First-principles data

Crystal	Space group	Functional	Result
YbPb₂P₂	R3̄m, rhombohedral	r2SCAN+rVV10	interband ε2 at 0.5 eV 14; interband ε2 at 0.75 eV 26; interband ε2 at 1 eV 14; interband ε2 at 1.25 eV 5.1; interband ε2 at 1.5 eV 5.6; interband ε2 at 2 eV 11
Y₃Sn₇	Cmmm, orthorhombic	r²SCAN	interband ε2 at 0.5 eV 125; interband ε2 at 0.75 eV 67; interband ε2 at 1 eV 52; interband ε2 at 1.25 eV 39; interband ε2 at 1.5 eV 31; interband ε2 at 2 eV 25
ZrIr₃B₄	P6₃/m, hexagonal	r²SCAN	interband ε2 at 3 eV 18; interband ε2 at 5 eV 12
RhAuAl₂	P4/mmm, tetragonal	r²SCAN	interband ε2 at 3 eV 11; interband ε2 at 5 eV 6.8
TaVMo₆	P4/mmm, tetragonal	r²SCAN	interband ε2 at 3 eV 21; interband ε2 at 5 eV 18
PrAlGe	I4₁md, tetragonal	r²SCAN	interband ε2 at 3 eV 14; interband ε2 at 5 eV 11
Ag2Au4In	I4/mmm	r²SCAN	interband ε2 at 3 eV 5.9; interband ε2 at 5 eV 4.5
LuAgSi	P6̄2m, hexagonal	r²SCAN	interband ε2 at 0.5 eV 23; interband ε2 at 0.75 eV 15; interband ε2 at 1 eV 18; interband ε2 at 1.25 eV 26; interband ε2 at 1.5 eV 24; interband ε2 at 2 eV 18
Ca₂Ru₂B₂C	C2/m, monoclinic	r²SCAN	interband ε2 at 0.5 eV 31; interband ε2 at 0.75 eV 22; interband ε2 at 1 eV 16; interband ε2 at 1.25 eV 13; interband ε2 at 1.5 eV 13; interband ε2 at 2 eV 9.3
FeP₃	Im3̄, cubic	r²SCAN	interband ε2 at 0.5 eV 17; interband ε2 at 0.75 eV 21; interband ε2 at 1 eV 17; interband ε2 at 1.25 eV 7.6; interband ε2 at 1.5 eV 5.7; interband ε2 at 2 eV 6.7
TiW	Fd3̄m, cubic	r²SCAN	interband ε2 at 0.5 eV 26; interband ε2 at 0.75 eV 21; interband ε2 at 1 eV 21; interband ε2 at 1.25 eV 19; interband ε2 at 1.5 eV 21; interband ε2 at 2 eV 18
Sc₄AuAlC₂	P6̄m2, hexagonal	r²SCAN	interband ε2 at 0.5 eV 45; interband ε2 at 0.75 eV 36; interband ε2 at 1 eV 15; interband ε2 at 1.25 eV 13; interband ε2 at 1.5 eV 14; interband ε2 at 2 eV 19
Ni5RhZn4	P4/mmm	r²SCAN	interband ε2 at 0.5 eV 108; interband ε2 at 0.75 eV 43; interband ε2 at 1 eV 34; interband ε2 at 1.25 eV 29; interband ε2 at 1.5 eV 26; interband ε2 at 2 eV 19
Pd₅AuSn₃	P6₃/mcm, hexagonal	r²SCAN	interband ε2 at 3 eV 9.6; interband ε2 at 5 eV 8.7
ZrTi5C3	C2/m	r²SCAN	interband ε2 at 0.5 eV 29; interband ε2 at 0.75 eV 24; interband ε2 at 1 eV 24; interband ε2 at 1.25 eV 20; interband ε2 at 1.5 eV 15; interband ε2 at 2 eV 14
Sr₂Au₂SbAs	P6̄m2, hexagonal	r2SCAN+rVV10	interband ε2 at 3 eV 12; interband ε2 at 5 eV 6.0